Al2B2N3P (P-6m2) | optB88-vdW | unit cell volume (8 atoms): 123.3 Å³ | volume per atom: 15.41 Å³
orthorhombic GaKRb2Sb2 (Ibam, orthorhombic) | r2SCAN+rVV10 | unit-cell volume: 921.4 Å³ | number of formula units Z: 4 | volume per atom: 38.39 Å³